Calculated properties

We ran PBEsol on Mn<sub>2</sub>Fe<sub>2</sub>Ni (I4mm, #107) (remark: doubtful; without LO-TO splitting) and found that its top optical phonon is 313 cm-1.
We ran r2SCAN+rVV10 on V<sub>3</sub>(P<sub>2</sub>S<sub>6</sub>)<sub>2</sub> (C2, #5) and found that its plasma frequency is 0.36 eV, its rms Fermi velocity is 0.64 ×10⁵ m/s, its resistivity times mean free path is 262 ×10⁻¹⁶ Ω m², its lowest plasma frequency is 0.26 eV, its highest plasma frequency is 0.44 eV and its resistivity times mean free path along best axis is 196 ×10⁻¹⁶ Ω m².
When CaMgNiH4 (P213) is calculated with r2SCAN, the electronic permittivity is 6.48, the ionic permittivity is 17.0, the refractive index is 2.55, the birefringence is 0.000, the reflectance below the gap is 0.190 and the electronic polarisability is 11.6 Å³ per formula unit.
When a missing magnesium atom in Mg<sub>2</sub>Al<sub>2</sub>S<sub>5</sub> (P-3m1, #164) is calculated with r2SCAN+rVV10 with HSE06 band edges (remark: further charges may be stable), the unpaired electrons (charge +3) is 1, the unpaired electrons (charge +2) is 0.00, the unpaired electrons (charge 0) is 0.00, the unpaired electrons (charge -1) is 1 and the unpaired electrons (charge -2) is 0.00.
When CdI2-type platinum dioxide (at 600 K) is calculated with r2SCAN+rVV10, the lattice thermal conductivity is 120 W/(m K), the isotopically pure lattice thermal conductivity is 120 W/(m K), the lattice thermal conductivity in 100 nm grains is 52 W/(m K), the lattice thermal diffusivity is 36 mm²/s, the isochoric heat capacity is 3.30 MJ/(m³ K) and the heat capacity weighted anharmonic linewidth percent of frequency is 0.45.
When Ba<sub>3</sub>Au<sub>2</sub>Zn<sub>4</sub> (C2/m, #12) is calculated with r2SCAN, the electrons per atom (filled shells, Ba 5p) is 6.0, the band centre from the Fermi level (filled shells, Ba 5p) is -13.99 eV, the electrons per atom (filled shells, Au 5d) is 9.8, the band centre from the Fermi level (filled shells, Au 5d) is -4.65 eV, the electrons per atom (filled shells, Zn 3d) is 10 and the band centre from the Fermi level (filled shells, Zn 3d) is -7.48 eV.
When Ca122 (I4/mmm, #139) is calculated with r2SCAN, the net moment is 0.00 μB/atom.
We ran r2SCAN on V<sub>6</sub>W<sub>2</sub>Al (C2/m, #12) and found that its field gradient Vzz (W) is 11.4 ×10²¹ V/m², its field gradient's asymmetry (W) is 0.26, its field gradient Vzz (Al) is -0.40 ×10²¹ V/m², its field gradient's asymmetry (Al) is 0.23, its quadrupole coupling size (Al) is 1.41 MHz and its highest NQR line (Al) is 0.419 MHz.
We ran PBEsol on La<sub>6</sub>As<sub>2</sub>SbBi<sub>3</sub> (C2/m, #12) and found that its lowest optical phonon at the zone centre (negative if imaginary) is 44.47 cm⁻¹.
When ThRhGa (P-62m, #189) is calculated with r2SCAN, the resistivity times mean free path along worst axis is 21.3 ×10⁻¹⁶ Ω m².
We ran r2SCAN+U on ZnNiScO<sub>4</sub> (C2/c, #15) and found that its electrons per atom (filled shells, Zn 3d) is 9.9, its band centre from the valence band top (filled shells, Zn 3d) is -4.77 eV, its electrons per atom (filled shells, Ni 3d) is 8.1, its band centre from the valence band top (filled shells, Ni 3d) is -3.43 eV, its electrons per atom (filled shells, Sc 3d) is 1.2 and its band centre from the valence band top (filled shells, Sc 3d) is -3.34 eV.
When MgTi<sub>3</sub>N<sub>4</sub> (Cmmm, #65) is calculated with r2SCAN, the volume is 9.5 Å³/atom.